DFT results

Q: What does r2SCAN meta-GGA give for orthorhombic Al2 Lu1 Ni1 (space group Cmcm)?
A: The Lu a-axis RMS displacement at 298 K is 0.079 Å, the u$_{rms}$(Lu) along b at 298 K is 0.070 Å, the root-mean-square displacement of lutetium along the c axis at 298 K is 0.076 Å, the Ni a-axis RMS displacement at 298 K is 0.067 Å, the u$_{rms}$(Ni) along b at 298 K is 0.076 Å and the root-mean-square displacement of nickel along the c axis at 298 K is 0.072 Å.

Q: What does r2SCAN+D3(BJ)-ATM give for YGe3 (space group Cmcm) (at 4 GPa)?
A: The DOS within ~0.2 eV of E$_{F}$ is 0.274 states/eV per atom.

Task: estimate the r2SCAN+U result for monoclinic K2 O12 V1 W3 (space group C2/m).
Answer: hole mass m$_{h}$ at 11 degrees from [10$\bar{1}$] 9.1 m_e

Q: What does r2SCAN+rVV10 give for cubic Br12 Ca3 Cs4 Li1 (space group Im$\bar{3}$m)?
A: The n(Cs 5p) per atom summed over filled states is 6.0, the occupied Cs 5p band center relative to the Fermi level is -6.56 eV, the n(Br 4p) per atom summed over filled states is 5.7 and the occupied Br 4p band center relative to the Fermi level is -1.10 eV.